Task: estimate the r²SCAN+U result for MnSiO3 in P21/c.
Answer: gain of a spin spiral over the lowest collinear order 0.0 meV per magnetic atom, angle from collinear of the spiral's nearest spins that turn 0.00 ° and twist of the spin spiral 0 ° per nm

Task: estimate the r²SCAN result for Fe3CoIr2 in P-3m1.
Answer: gain of a spin spiral over the lowest collinear order 0.0 meV per magnetic atom, twist of the spin spiral 0 ° per nm, angle from collinear of the spiral's nearest spins that turn 0.00 ° and share of a twist's cost that competing couplings take away 40 %

Q: What does r²SCAN give for Fe3Ge2 in P-6m2?
A: The gain of a spin spiral over the lowest collinear order is 0.0 meV per magnetic atom, the share of a twist's cost that competing couplings take away is 35 %, the angle from collinear of the spiral's nearest spins that turn is 0.00 ° and the twist of the spin spiral is 0 ° per nm.

Task: estimate the r²SCAN result for K2MnSe2 in Ibam.
Answer: gain of a spin spiral over the lowest collinear order 0.0 meV per magnetic atom, twist of the spin spiral 0 ° per nm, angle from collinear of the spiral's nearest spins that turn 0.00 ° and share of a twist's cost that competing couplings take away 100 %

Task: estimate the r²SCAN result for CoPt3O6 in Cmmm.
Answer: gain of a spin spiral over the lowest collinear order 0.0 meV per magnetic atom, share of a twist's cost that competing couplings take away 35 %, angle from collinear of the spiral's nearest spins that turn 0.00 ° and twist of the spin spiral 0 ° per nm

Q: What does r²SCAN give for CaMnBeP2 in P4/nmm?
A: The gain of a spin spiral over the lowest collinear order is 5.1 meV per magnetic atom, the period of the spin spiral is 20 Å, the angle from collinear of the spiral's nearest spins that turn is 48 ° and the twist of the spin spiral is 180 ° per nm.

Q: What does r²SCAN+U+rVV10 give for CuFeRh2O5 in P63/mmc?
A: The gain of a spin spiral over the lowest collinear order is 18.4 meV per magnetic atom, the period of the spin spiral is 5 Å, the angle from collinear of the spiral's nearest spins that turn is 60 ° and the twist of the spin spiral is 758 ° per nm.